{"formula": "rhombohedral AsCl3", "sg": "R-3", "case": "external pressure of 8 GPa", "xc": "HSE06+D3", "volume change [%]": -38.04}
{"formula": "rhombohedral KLaO2", "sg": "R-3m", "case": "external pressure of 7.5 GPa", "xc": "GGA-PBEsol", "volume change [%]": -8.633}
{"formula": "Ba2BiTaO6", "sg": "R-3", "case": "at 9 GPa", "xc": "GGA-PBEsol", "volume change [%]": -5.751}
{"formula": "tetragonal ordered Hf0.5Ti0.5GeO4", "sg": "I-4", "case": "external pressure of 2 GPa", "xc": "r²SCAN", "volume change [%]": -0.879}
{"formula": "tetragonal Ba2BiVN4", "sg": "P4mm", "case": "external pressure of 8 GPa", "xc": "r²SCAN", "volume change [%]": -7.480}
{"formula": "Fe4Pt5Ni", "sg": "P4/mmm", "case": "at 1.5 GPa", "xc": "r²SCAN", "volume change [%]": -0.648}
{"formula": "tetragonal GdZrSb", "sg": "I4/mmm", "case": "external pressure of 4 GPa", "xc": "GGA-PBEsol", "volume change [%]": -4.252}
{"formula": "trigonal GaAl2P2As", "sg": "P3m1", "case": "external pressure of 1.5 GPa", "xc": "r²SCAN", "volume change [%]": -1.710}
{"formula": "rhombohedral In5NAs3Sb", "sg": "R3m", "case": "external pressure of 0.5 GPa", "xc": "r²SCAN", "volume change [%]": -0.839}
{"formula": "rhombohedral Sc4Pt2PdNi", "sg": "R-3m", "case": "external pressure of 12 GPa", "xc": "r²SCAN", "volume change [%]": -7.236}